r²SCAN+rVV10 shifted to the HSE06 gap predicts that C14H19BrO4 [P21] has a direct optical absorption onset E_onset at 1 μm⁻¹ of 5.89 eV, a calculated E_onset − Eg of 0.69 eV, a direct optical absorption onset E_onset at 10 μm⁻¹ of 7.89 eV, an α_direct at λ = 589 nm of 0.00 per μm and a η_max of an ideal 0.5 μm thick solar cell (direct transitions only) of 0.0 %.
r²SCAN+rVV10 shifted to the HSE06 gap predicts that iron(III) phosphinate (Fe(H2PO2)3) [R-3] has a direct optical absorption onset E_onset at 1 μm⁻¹ of 4.20 eV, a calculated E_onset − Eg of 0.10 eV, a direct optical absorption onset E_onset at 10 μm⁻¹ of 4.92 eV, an α_direct at λ = 589 nm of 0.00 per μm and a η_max of an ideal 0.5 μm thick solar cell (direct transitions only) of 0.0 %.
r²SCAN shifted to the HSE06 gap predicts that Al2SeO6 [Pnnm] has a direct optical absorption onset E_onset at 1 μm⁻¹ of 5.36 eV, a calculated E_onset − Eg of 0.54 eV, a direct optical absorption onset E_onset at 10 μm⁻¹ of 5.78 eV, an α_direct at λ = 589 nm of 0.00 per μm and a η_max of an ideal 0.5 μm thick solar cell (direct transitions only) of 0.0 %.
r²SCAN+U shifted to the HSE06 gap predicts that RbMnP3O9 [R3] has a direct optical absorption onset E_onset at 1 μm⁻¹ of 6.45 eV, a calculated E_onset − Eg of 1.17 eV, a direct optical absorption onset E_onset at 10 μm⁻¹ of 8.46 eV, an α_direct at λ = 589 nm of 0.00 per μm and a η_max of an ideal 0.5 μm thick solar cell (direct transitions only) of 0.0 %.
r²SCAN+rVV10 shifted to the HSE06 gap predicts that C2H30MgO18S2 [R-3] has a direct optical absorption onset E_onset at 1 μm⁻¹ of 7.87 eV, a calculated E_onset − Eg of 0.62 eV, a direct optical absorption onset E_onset at 10 μm⁻¹ of 8.82 eV, an α_direct at λ = 589 nm of 0.00 per μm and a η_max of an ideal 0.5 μm thick solar cell (direct transitions only) of 0.0 %.
r²SCAN+U shifted to the HSE06 gap predicts that Y2MgMnO6 [C2/m] has a direct optical absorption onset E_onset at 1 μm⁻¹ of 4.40 eV, a calculated E_onset − Eg of 0.17 eV, a direct optical absorption onset E_onset at 10 μm⁻¹ of 4.60 eV, an α_direct at λ = 589 nm of 0.00 per μm and a η_max of an ideal 0.5 μm thick solar cell (direct transitions only) of 0.0 %.